Computed values

| crystal | space group | method | C_v(50 K) [J/(mol K)] | C_v(100 K) [J/(mol K)] | C_v(200 K) [J/(mol K)] | C_v(298 K) [J/(mol K)] | C_v(600 K) [J/(mol K)] | C_v(1000 K) [J/(mol K)] |
|---|---|---|---|---|---|---|---|---|
| SrMgSnP₂O₈ | P-1, triclinic | r²SCAN | 51 | 109 | 179 | 224 | 285 | 308 |